Simulation summary

| formula | symmetry | system | theory | remark | electronic specific heat coefficient [mJ/(mol K²)] |
|---|---|---|---|---|---|
| CN2Nb2Ta | No. 38 | - | PBEsol+DMFT | - | 7.374 |
| Co3NiPd | No. 63 | - | PBEsol+DMFT | - | 81.85 |
| Ga7Pd | No. 225 | - | PBEsol+DMFT | - | 7.992 |
| Pt2RhZn (1 0 0) surface | No. 139 | 3.8-Å-thick slab | PBEsol+DMFT | - | 12.980 |
| FeIr2Ta | No. 119 | - | PBEsol+DMFT | not the ground state | 22.044 |
| Co4Pt | No. 87 | - | PBEsol+DMFT | - | 67.80 |
| Ag3Mg4Rh2 (10-10) surface | No. 164 | 3.8-Å-thick slab | PBEsol+DMFT | - | 9.585 |
| FeHf5Mo4 | No. 123 | - | PBEsol+DMFT | - | 39.15 |
| Ti2Pd | Fmmm | - | PBEsol+DMFT | - | 5.094 |
| AuHfNi4 | No. 216 | - | PBEsol+DMFT | - | 13.716 |
| CoGaNi2 | No. 123 | - | PBEsol+DMFT | - | 77.32 |
| CuFe2Ru9 | No. 123 | - | PBEsol+DMFT | - | 46.96 |
| Hf3Zr3MnInBi | P-6 | 1 + 1 superlattice | PBEsol+DMFT | - | 23.598 |
| S3SeVZr | No. 6 | ε_[010] = +1.5%, uniaxial | PBEsol+DMFT | - | 33.762 |
| La2NiSi3 | No. 25 | - | PBEsol+DMFT | - | 7.122 |
| CoGaGe | P4/nmm | - | PBEsol+DMFT | - | 6.678 |
| NbSbZr2 | No. 123 | - | PBEsol+DMFT | - | 6.280 |
| GaNi2Pt (1 0 0) surface | No. 119 | 3.7-Å-thick slab | PBEsol+DMFT | - | 27.460 |
| Al2CoFeIr2Ti2 | No. 115 | - | PBEsol+DMFT | - | 19.256 |
| HfMo5 | P4/mmm | - | PBEsol+DMFT | - | 7.356 |
| Hf3RhSb2Zr3 | No. 189 | - | PBEsol+DMFT | - | 15.345 |
| LaRh2Zn5 (0 1 0) surface | No. 71 | 7.5-Å-thick slab | PBEsol+DMFT | - | 8.920 |
| Co5IrV6 | No. 71 | - | PBEsol+DMFT | - | 153.0 |
| Co4Zn | I4/m | at 12 GPa | PBEsol+DMFT | - | 49.545 |